Fe2P-type Pt2Ge (space group P-62m) / HSE06 + spin-orbit coupling / a-axis electrical conductivity per relaxation time σ/τ of the undoped material at 300 K: 280 ×10¹⁸ per Ω m s / a-axis electrical conductivity per relaxation time σ/τ of the undoped material at 600 K: 280 ×10¹⁸ per Ω m s / a-axis electrical conductivity per relaxation time σ/τ of the undoped material at 900 K: 280 ×10¹⁸ per Ω m s / intrinsic σ/τ along c at 300 K: 570 ×10¹⁸ per Ω m s / intrinsic σ/τ along c at 600 K: 570 ×10¹⁸ per Ω m s / intrinsic σ/τ along c at 900 K: 560 ×10¹⁸ per Ω m s
WSb₂O₆ (space group P1̄, #2) / r2SCAN + spin-orbit coupling / conductivity-to-relaxation-time ratio (undoped, most conductive direction, 900 K): 0.00027 ×10¹⁸ per Ω m s / second-largest principal value of intrinsic σ/τ at 900 K: 0.00015 ×10¹⁸ per Ω m s / undoped σ/τ along the least conducting axis at 900 K: 5.4e-05 ×10¹⁸ per Ω m s
Ca3GeO (space group Pnma) / r2SCAN + spin-orbit coupling (remark: The undoped crystal's own electrons and holes change the coefficient by 10 μV/K or more up to 10¹⁸ per cm³ at 600 K and up to 10¹⁹ at 900 K, and the second set's often at heavier doping and lower temperature too. Those values hang on the gap, and on giving electrons and holes the same relaxation time. r2SCAN usually makes a gap too narrow. HSE06 gives these bands a gap of 0.65 eV) / a-axis electrical conductivity per relaxation time σ/τ of the undoped material at 300 K: 0.00073 ×10¹⁸ per Ω m s / a-axis electrical conductivity per relaxation time σ/τ of the undoped material at 600 K: 0.094 ×10¹⁸ per Ω m s / a-axis electrical conductivity per relaxation time σ/τ of the undoped material at 900 K: 0.62 ×10¹⁸ per Ω m s
SmIrSi3 (space group I4mm) / hybrid DFT (HSE06) / a-axis electrical conductivity per relaxation time σ/τ of the undoped material at 300 K: 400 ×10¹⁸ per Ω m s / a-axis electrical conductivity per relaxation time σ/τ of the undoped material at 600 K: 400 ×10¹⁸ per Ω m s / a-axis electrical conductivity per relaxation time σ/τ of the undoped material at 900 K: 400 ×10¹⁸ per Ω m s / intrinsic σ/τ along c at 300 K: 370 ×10¹⁸ per Ω m s / intrinsic σ/τ along c at 600 K: 370 ×10¹⁸ per Ω m s / intrinsic σ/τ along c at 900 K: 370 ×10¹⁸ per Ω m s
Ag₂CdSnSe₃S (space group Cm, #8) / r2SCAN + spin-orbit coupling (remark: The undoped crystal's own electrons and holes change the coefficient by 10 μV/K or more up to 10¹⁹ per cm³ at 600 K and up to 10²⁰ at 900 K, and the second set's often at heavier doping and lower temperature too. Those values, of which some even have their sign reversed, hang on the gap, and on giving electrons and holes the same relaxation time. r2SCAN usually makes a gap too narrow. HSE06 gives these bands a gap of 0.81 eV) / intrinsic electrical conductivity divided by the relaxation time at 300 K: 0.0085 ×10¹⁸ per Ω m s / intrinsic electrical conductivity divided by the relaxation time at 600 K: 0.28 ×10¹⁸ per Ω m s / intrinsic electrical conductivity divided by the relaxation time at 900 K: 1.1 ×10¹⁸ per Ω m s
half-Heusler HfIrSb (space group F-43m) / r2SCAN + spin-orbit coupling / intrinsic electrical conductivity divided by the relaxation time at 600 K: 4.3e-05 ×10¹⁸ per Ω m s / intrinsic electrical conductivity divided by the relaxation time at 900 K: 0.0035 ×10¹⁸ per Ω m s
YSbS₃ (space group P2₁/m, #11) / r2SCAN + spin-orbit coupling (remark: The undoped crystal's own electrons and holes change the coefficient by 10 μV/K or more up to 10¹⁸ per cm³ at 900 K, and the second set's often at heavier doping and lower temperature too. Those values hang on the gap, and on giving electrons and holes the same relaxation time. r2SCAN usually makes a gap too narrow. HSE06 gives these bands a gap of 1.36 eV) / intrinsic electrical conductivity divided by the relaxation time at 600 K: 0.00051 ×10¹⁸ per Ω m s / intrinsic electrical conductivity divided by the relaxation time at 900 K: 0.022 ×10¹⁸ per Ω m s
K2PdS2 (space group Immm) / r2SCAN + spin-orbit coupling (remark: The undoped crystal's own electrons and holes change the coefficient by 10 μV/K or more up to 10¹⁸ per cm³ at 900 K, and the second set's often at heavier doping and lower temperature too. Those values hang on the gap, and on giving electrons and holes the same relaxation time. r2SCAN usually makes a gap too narrow. HSE06 gives these bands a gap of 2.24 eV) / intrinsic electrical conductivity divided by the relaxation time at 900 K: 0.013 ×10¹⁸ per Ω m s
Ca2AgSi3 (space group Fmmm) / HSE06 + spin-orbit coupling / intrinsic electrical conductivity divided by the relaxation time at 300 K: 91 ×10¹⁸ per Ω m s / intrinsic electrical conductivity divided by the relaxation time at 600 K: 91 ×10¹⁸ per Ω m s / intrinsic electrical conductivity divided by the relaxation time at 900 K: 91 ×10¹⁸ per Ω m s
Cu₂In₂TeS₃ (space group C2, #5) / r2SCAN + spin-orbit coupling (remark: The undoped crystal's own electrons and holes change the coefficient by 10 μV/K or more up to 10¹⁹ per cm³ at 600 K and up to 10²⁰ at 900 K, and the second set's often at heavier doping and lower temperature too. Those values, of which some even have their sign reversed, hang on the gap, and on giving electrons and holes the same relaxation time. r2SCAN usually makes a gap too narrow. HSE06 gives these bands a gap of 1.01 eV) / intrinsic electrical conductivity divided by the relaxation time at 300 K: 0.0030 ×10¹⁸ per Ω m s / intrinsic electrical conductivity divided by the relaxation time at 600 K: 0.20 ×10¹⁸ per Ω m s / intrinsic electrical conductivity divided by the relaxation time at 900 K: 0.95 ×10¹⁸ per Ω m s
SrS₃ (space group P4̄2₁m, #113) / r2SCAN + spin-orbit coupling / a-axis electrical conductivity per relaxation time σ/τ of the undoped material at 900 K: 0.00017 ×10¹⁸ per Ω m s / intrinsic σ/τ along c at 900 K: 7.5e-05 ×10¹⁸ per Ω m s
Sr₂Sb₂O₂Se₃ (space group C2/m, #12) / r2SCAN + spin-orbit coupling (remark: The undoped crystal's own electrons and holes change the coefficient by 10 μV/K or more up to 10¹⁸ per cm³ at 900 K, and the second set's often at heavier doping and lower temperature too. Those values hang on the gap, and on giving electrons and holes the same relaxation time. r2SCAN usually makes a gap too narrow. HSE06 gives these bands a gap of 1.12 eV) / conductivity-to-relaxation-time ratio (undoped, most conductive direction, 600 K): 0.0018 ×10¹⁸ per Ω m s / conductivity-to-relaxation-time ratio (undoped, most conductive direction, 900 K): 0.062 ×10¹⁸ per Ω m s / second-largest principal value of intrinsic σ/τ at 600 K: 0.0017 ×10¹⁸ per Ω m s / second-largest principal value of intrinsic σ/τ at 900 K: 0.058 ×10¹⁸ per Ω m s / undoped σ/τ along the least conducting axis at 600 K: 0.00016 ×10¹⁸ per Ω m s / undoped σ/τ along the least conducting axis at 900 K: 0.0057 ×10¹⁸ per Ω m s